Calculated properties

rVV10 run on CsCl-type InPd finished: cell volume V (2 atoms) = 37.04 Å³
DFT-HSE06 run on In2SnTeO8 (Cmmm) finished: unit cell volume = 296.0 Å³, number of formula units Z = 2
PBE0 run on trigonal hafnium molybdate (P-3m1) finished: cell volume (Z = 1) = 193.3 Å³
DFT-r2SCAN run on Cl4CsKLi2 (Cmmm) finished: volume of the unit cell = 477.1 Å³, number of formula units Z = 2
DFT-HSE06 run on LiCdTi2Al2Ga2 (Fmm2) finished: volume of the conventional unit cell (Z = 8) = 1023 Å³
DFT-PBEsol run on BLiO4Ti (I-4) finished: conventional cell volume (Z = 2) = 151.1 Å³
DFT-HSE06 run on TaNb3Ru2 (Amm2) finished: volume of the unit cell = 196.2 Å³, number of formula units Z = 2, volume per atom = 16.35 Å³
DFT-PBE run on NbP (I41md) finished: unit cell volume (Z = 4) = 128.2 Å³, volume per atom = 16.02 Å³
DFT-PBE run on AsHLiSc (P-6m2) finished: unit-cell volume (4 atoms) = 51.36 Å³, volume per atom = 12.84 Å³
DFT-HSE06 run on Al4As3Sb (I-42m) finished: conventional cell volume = 779.2 Å³, number of formula units Z = 4
MACE-MPA-0 (machine-learned potential) run on CrGa (Pm-3m) finished: conventional cell volume (Z = 1) = 29.01 Å³
GFN1-xTB (tight binding) run on In5BN6 (Pmm2) finished: unit cell volume = 182.9 Å³, number of atoms in the cell = 12, volume per atom = 15.24 Å³
HISS run on GeLi2RaSe4 (I-42m) finished: cell volume = 424.9 Å³, number of atoms in the cell = 16, volume per atom = 26.56 Å³
SevenNet-l3i5 (machine-learned potential) run on Pb2SnTiO6 (Pmm2) finished: volume of the unit cell (Z = 1) = 149.4 Å³
DFT-r2SCAN run on La3Hg4Ge (I4/mcm) finished: volume of the conventional unit cell = 885.8 Å³, number of atoms in the cell = 32, volume per atom = 27.68 Å³
r2SCAN+rVV10 run on BaGaHSn (P3m1) finished: unit cell volume = 95.20 Å³, number of formula units Z = 1
DFT-r2SCAN run on Mg2O5Te (C2/c) finished: cell volume (Z = 4) = 354.6 Å³, volume per atom = 11.08 Å³
vdW-DF run on AgAuO4Sr2 (C2/m) finished: unit cell volume = 269.1 Å³, number of formula units Z = 2
DFT-r2SCAN run on I2Li6S4Si (P1) finished: cell volume V (13 atoms) = 289.9 Å³
MACE-MPA-0 (machine-learned potential) run on CuLa3Ni (Cmcm) finished: unit cell volume (Z = 4) = 522.9 Å³
r2SCAN+rVV10 run on Al2BGaP4 (Pmm2) finished: unit cell volume = 143.4 Å³, number of atoms in the cell = 8
r2SCAN+rVV10 run on YSnS2I (Pnma) finished: cell volume V (Z = 4) = 590.0 Å³
PET-OMat-S (machine-learned potential) run on CuPt5 (P4/mmm) finished: unit-cell volume (6 atoms) = 89.98 Å³
SevenNet-0 (machine-learned potential) run on Al3Cu2Zn (P4/mmm) (remark: doubtful: it relaxed to a cell whose proportions differ from the given one's by over 8%) finished: unit cell volume (6 atoms) = 85.54 Å³